First-principles data

Y2NiIr2 in Immm | r2SCAN | volume of the unit cell 191.2 Å³ | number of atoms in the cell 10 | volume per atom 19.12 Å³
AuHgTeI in Pmma | PBEsol | cell volume V (16 atoms) 516.6 Å³
NbCo2Si in Fm-3m | rSCAN | unit-cell volume 201.0 Å³ | number of atoms in the cell 16
C17H15IN2O in C2 | r²SCAN+rVV10 | cell volume 1470 Å³ | number of atoms in the cell 144